DFT results

Pd₆AgBi in P4/mmm, tetragonal / PBEsol / density of states within about 0.4 eV of the Fermi level: 0.784 states/eV per atom
Pd₃Bi₂S₂ in C2/m, monoclinic, Ni dopant on a Pd site (NiPd) (site 2 of 3), 1 in 12 / r2SCAN / density of states within about 0.4 eV of the Fermi level: 0.302 states/eV per atom
HfTiZn₂ in Fm-3m, cubic, In dopant on a Zn site (InZn), 1 in 16 / HSEsol / density of states within about 0.4 eV of the Fermi level: 0.378 states/eV per atom
Hf2NbS3Te3 in P3m1 / HSE06+D3(BJ) / density of states within about 0.4 eV of the Fermi level: 0.345 states/eV per atom